At the HSE06 level, P_{Si} in tetragonal SiS2 in I-42d (remark: further charges may be stable) shows a (+/-) defect level above the top of the valence band of 2.72 eV and a (+/-) defect level below the bottom of the conduction band of 1.49 eV.

At the r2SCAN with HSE06 band edges level, Sr_{i} in orthorhombic Sr2Si shows a (2+/+) defect level above the top of the valence band of 0.79 eV, a (2+/+) defect level below the bottom of the conduction band of 0.02 eV, a (+/0) defect level above the top of the valence band of 0.81 eV and a (+/0) defect level below the bottom of the conduction band of 0.01 eV.

At the DD-RSH-CAM level, Al_{Si} in BaSr2MgSi2O8 in P-3m1 shows a (2+/+) defect level above the top of the valence band of 0.68 eV, a (2+/+) defect level below the bottom of the conduction band of 7.88 eV, a (+/0) defect level above the top of the valence band of 1.45 eV, a (+/0) defect level below the bottom of the conduction band of 7.10 eV, a (0/-) defect level above the top of the valence band of 2.64 eV and a (0/-) defect level below the bottom of the conduction band of 5.91 eV.

According to r2SCAN with HSE06 band edges, Sr_{i} in Sr2PO3N in Pnma (remark: further charges may be stable) has a (2+/+) defect level above the top of the valence band of 3.91 eV, a (2+/+) defect level below the bottom of the conduction band of 1.34 eV, a (+/0) defect level above the top of the valence band of 4.49 eV and a (+/0) defect level below the bottom of the conduction band of 0.76 eV.

According to HSE06, V on Mg's site in MgSe2O5 in Pbcn has a (2-/3-) defect level above the top of the valence band of 4.14 eV and a (2-/3-) defect level below the bottom of the conduction band of 0.26 eV.

At the r2SCAN+rVV10 with HSE06 band edges level, Ho_{Hg} in ordered Hg0.75Cd0.25S in I-42m (4d position, fractional coordinates 0, 0.5, 0.25) (remark: 4f levels left out) shows a (+/0) defect level above the top of the valence band of 0.82 eV and a (+/0) defect level below the bottom of the conduction band of 0.00 eV.

At the r2SCAN with HSE06 band edges level, V_{Ti} in In2TiO5 in Pnma shows a (4+/3+) defect level above the top of the valence band of 0.69 eV, a (4+/3+) defect level below the bottom of the conduction band of 3.00 eV, a (+/0) defect level above the top of the valence band of 1.86 eV, a (+/0) defect level below the bottom of the conduction band of 1.83 eV, a (0/-) defect level above the top of the valence band of 2.01 eV and a (0/-) defect level below the bottom of the conduction band of 1.68 eV.

At the HSE06 level, Ni_{Ta} in β-TaON (remark: further charges may be stable) shows a (2-/3-) defect level above the top of the valence band of 1.73 eV and a (2-/3-) defect level below the bottom of the conduction band of 1.42 eV.

According to r2SCAN with HSE06 band edges, Sc on Be's site in BeCN2 in I-4m2 has a (+/0) defect level above the top of the valence band of 3.04 eV, a (+/0) defect level below the bottom of the conduction band of 1.96 eV, a (0/-) defect level above the top of the valence band of 3.44 eV, a (0/-) defect level below the bottom of the conduction band of 1.57 eV, a (-/3-) defect level above the top of the valence band of 3.85 eV and a (-/3-) defect level below the bottom of the conduction band of 1.15 eV.

At the HSE06 level, O_{i} in Sr3MgPtO6 in R-3c shows a (+/0) defect level above the top of the valence band of 0.33 eV, a (+/0) defect level below the bottom of the conduction band of 4.16 eV, a (0/-) defect level above the top of the valence band of 2.35 eV, a (0/-) defect level below the bottom of the conduction band of 2.14 eV, a (-/2-) defect level above the top of the valence band of 2.44 eV and a (-/2-) defect level below the bottom of the conduction band of 2.05 eV.

According to r2SCAN with HSE06 band edges, Tb_{Ca} in β-Ca3N2 (remark: further charges may be stable; 4f levels left out) has a (+/0) defect level above the top of the valence band of 1.70 eV and a (+/0) defect level below the bottom of the conduction band of 0.02 eV.

At the HSE06 level, Ge_{B} in LaGeBO5 stillwellite in P3_1 shows a (+/-) defect level above the top of the valence band of 3.90 eV and a (+/-) defect level below the bottom of the conduction band of 2.19 eV.

At the r2SCAN+rVV10 with HSE06 band edges level, Se_{Sn} in Mg4SnSe6 in Cc shows a (2+/0) defect level above the top of the valence band of 1.14 eV, a (2+/0) defect level below the bottom of the conduction band of 1.54 eV, a (0/-) defect level above the top of the valence band of 1.94 eV, a (0/-) defect level below the bottom of the conduction band of 0.74 eV, a (-/2-) defect level above the top of the valence band of 1.96 eV and a (-/2-) defect level below the bottom of the conduction band of 0.72 eV.

At the r2SCAN+rVV10 with HSE06 band edges level, O on Se's site in AgBiP2Se6 in R-3 (site 18f at 0.0 0.37 0.63) shows a (+/0) defect level above the top of the valence band of 0.18 eV, a (+/0) defect level below the bottom of the conduction band of 1.87 eV, a (0/2-) defect level above the top of the valence band of 1.79 eV and a (0/2-) defect level below the bottom of the conduction band of 0.26 eV.

According to HSE06, V_{O} in In4Sn3O12 in P1 (Wyckoff position 1a (0.57, 0.1, 0.46)) (remark: further charges may be stable) has a (2+/+) defect level above the top of the valence band of 2.71 eV, a (2+/+) defect level below the bottom of the conduction band of 0.04 eV, a (+/0) defect level above the top of the valence band of 2.75 eV and a (+/0) defect level below the bottom of the conduction band of 0.00 eV.

According to HSE06, Zn_{i} in RbZn4(BO3)3 in P2/c (remark: further charges may be stable) has a (2+/0) defect level above the top of the valence band of 3.25 eV and a (2+/0) defect level below the bottom of the conduction band of 1.51 eV.

According to DD-RSH-CAM, Mg_{Ga} in Ga2SiSe in I-42d has a (0/-) defect level above the top of the valence band of 0.61 eV and a (0/-) defect level below the bottom of the conduction band of 1.22 eV.

At the r2SCAN with HSE06 band edges level, N_{O} in Li4GeO4 in Cmcm (8f site at (0, 0.2, 0.51)) shows a (+/0) defect level above the top of the valence band of 1.42 eV, a (+/0) defect level below the bottom of the conduction band of 4.77 eV, a (0/-) defect level above the top of the valence band of 3.19 eV and a (0/-) defect level below the bottom of the conduction band of 3.00 eV.

At the HSE06 level, Si_{Sc} in amorphous Sc2O3 (site-averaged) (remark: this method failed its lab check; a learned potential made the glass; the carrier often lies away from the defect) shows a (+/0) defect level above the top of the valence band of 4.90 eV, a (+/0) defect level below the bottom of the conduction band of 0.59 eV, a (0/-) defect level above the top of the valence band of 4.60 eV and a (0/-) defect level below the bottom of the conduction band of 0.88 eV.

At the r2SCAN with HSE06 band edges level, Zn on Li's site in LiZn(CO3)(OH) in Pmn21 shows a (+/-) defect level above the top of the valence band of 4.74 eV and a (+/-) defect level below the bottom of the conduction band of 1.19 eV.

According to HSE06, F_{O} in ordered Ba0.25Sr0.75O in Cmmm (site multiplicity 4, Wyckoff letter h, frac. coords 0.26 0 0.5) has a (+/0) defect level above the top of the valence band of 4.16 eV and a (+/0) defect level below the bottom of the conduction band of 0.01 eV.

At the HSE06 level, Mo_{Al} in wurtzite AlN shows a (3+/2+) defect level above the top of the valence band of 1.05 eV, a (3+/2+) defect level below the bottom of the conduction band of 4.55 eV, a (2+/+) defect level above the top of the valence band of 1.62 eV, a (2+/+) defect level below the bottom of the conduction band of 3.98 eV, a (+/0) defect level above the top of the valence band of 3.75 eV and a (+/0) defect level below the bottom of the conduction band of 1.85 eV.

At the r²SCAN level, Mg_{Hf}-H_{i} in ordered Hf0.5Zr0.5O2 in Pc (chemically ordered alloy) (remark: the host may rearrange around Mg_Hf–H_i(+1)) shows a (+/-) defect level above the top of the valence band of 0.22 eV.

At the r2SCAN+rVV10 with HSE06 band edges level, H_{i} in Sc2Te3 in Fddd shows a (+/-) defect level above the top of the valence band of 0.31 eV and a (+/-) defect level below the bottom of the conduction band of 0.29 eV.